Simulation summary

Q: What does PBEsol+U give for AlRuO$_{4}$ (aluminum ruthenium oxide) (space group P2$_{1}$/c, monoclinic)?
A: The highest polar LO phonon frequency is 756 cm^-1.

Task: estimate the r²SCAN result for LiBiF6 (space group R-3).
Answer: highest polar LO phonon frequency 601 cm^-1